DFT results

We ran r²SCAN on Ra$_2$CuAmO$_6$ (I4/mmm) and found that its net spin moment is 0.00 Bohr magnetons per atom.